Task: estimate the hybrid DFT (HSE06) result for monoclinic BiLaO<sub>4</sub> (C2/c).
Answer: calculated E<sub>g</sub> 2.5 eV

Q: What does hybrid DFT (HSE06) give for cubic yttrium hexaboride (Pm-3m)?
A: The volume is 10 Å3/atom.

Task: estimate the r2SCAN+rVV10 shifted to the HSE06 gap result for rhombohedral Bi<sub>2</sub>Pb<sub>3</sub>Te<sub>2</sub>Se<sub>4</sub> (R-3m).
Answer: n<sub>∞</sub> 4.27, high-frequency dielectric constant ε<sub>∞</sub> 18.2, refractive index n (λ = 589 nm) 6.23, birefringence in the long-wavelength limit 0.116, double refraction for 589 nm light 0.861 and photon energy at which the direct absorption coefficient reaches 1 μm⁻¹ 1.28 eV

Q: What does DFT (r2SCAN) give for orthorhombic MoW<sub>2</sub>Ta (Pmmm)?
A: The lightness (L*) is 79, the CIELAB a* is 2, the b* (CIELAB color) is 1 and the metric chroma C*<sub>ab</sub> is 2.

Q: What does BLYP give for rhombohedral Ir<sub>3</sub>Te<sub>4</sub> (R-3m) (+0.8% biaxial strain in the (11-20) plane)?
A: The density of states within about 0.2 eV of the Fermi energy is 0.959 states/eV per atom.

Q: What does DFT (r2SCAN) give for the bcc iron(211) surface (top layer Fe, then Fe)?
A: The displacement of surface iron atoms away from the middle of the slab is -0.08 Å.

Task: estimate the r2SCAN+rVV10 result for monoclinic Tl<sub>3</sub>CsF<sub>4</sub> (Pm).
Answer: calculated smallest direct gap 2.52 eV

Task: estimate the DFT (r2SCAN) result for tetragonal tantalum oxyphosphate (at 300 K).
Answer: phonon frequency at 50% of cumulative κ<sub>lat</sub> (grain size 100 nm) 107 1/cm and phonon frequency at 90% of cumulative κ<sub>lat</sub> (grain size 100 nm) 395 1/cm

Task: estimate the DFT (r2SCAN) result for tetragonal In<sub>4</sub>ScY<sub>5</sub> (P4/mmm).
Answer: calculated E<sub>g</sub> 0.0 eV

Q: What does r2SCAN with HSE06 band edges give for the point defect V<sub>Mg</sub> in wurtzite-derived magnesium germanium nitride (in the growth that favours it most)?
A: The defect formation energy with E<sub>F</sub> halfway between the VBM and CBM is 5.37 eV.

Q: What does r2SCAN+rVV10 give for monoclinic La<sub>5</sub>Te<sub>5</sub>S (C2/m)?
A: The plasma frequency ω<sub>p</sub> is 3.03 eV, the root-mean-square Fermi velocity is 5.11 ×10⁵ m/s, the λ × ρ<sub>0</sub> is 28.7 ×10⁻¹⁶ Ω m², the smallest principal plasma frequency is 2.55 eV, the maximum Drude plasma frequency is 3.59 eV and the ρ<sub>0λ</sub> along the best axis is 22.5 ×10⁻¹⁶ Ω m².

Task: estimate the HSE06 with r2SCAN's spin-orbit shift result for an InSe/ZrNI heterobilayer.
Answer: calculated energy gap of the bottom layer 1.168 eV and calculated energy gap of the top layer 2.388 eV

Q: What does DFT (r2SCAN) give for monoclinic Zn<sub>6</sub>Rh<sub>2</sub>Mg (C2/m)?
A: The (ρλ)_max (worst transport axis) is 16.5 ×10⁻¹⁶ Ω m².

Task: estimate the r2SCAN+rVV10 result for Ge2TeSe (Pm) (at 300 K).
Answer: ω at 50% κ<sub>ph</sub> accumulation 56 1/cm and ω at 90% κ<sub>ph</sub> accumulation 126 1/cm

Q: What does BEEF-vdW give for Ta2W3V4 (P-3m1)?
A: The ΔH<sub>f</sub> is 0.0 eV atom⁻¹.

Q: What does DFT (LDA) give for hexagonal ordered LiSrP<sub>0.5</sub>As<sub>0.5</sub> (P-6m2) (remark: without LO-TO splitting)?
A: The maximum zone-center phonon frequency (no LO-TO splitting) is 421 1/cm.